DFT results

As35Se65 glass; r²SCAN with HSE06's shift (remark: a learned potential made the glass; this method failed a lab check: Tauc gap, between like materials); calculated Tauc gap: 1.575 eV
In0.64W0.2Zn0.16O1.72 glass; r²SCAN with HSE06's shift (remark: a learned potential made the glass); calculated Tauc gap: 3.216 eV; refractive index at 633 nm: 2.112
Ge43Se18Te39 glass; r²SCAN with HSE06's shift (remark: a learned potential made the glass; this method failed a lab check: Tauc gap, between like materials); calculated Tauc gap: 0.513 eV
Ta0.56Pb0.29Ti0.08Ge0.07O1.99 glass; r²SCAN with HSE06's shift (remark: a learned potential made the glass); calculated Tauc gap: 4.194 eV; refractive index at 633 nm: 2.137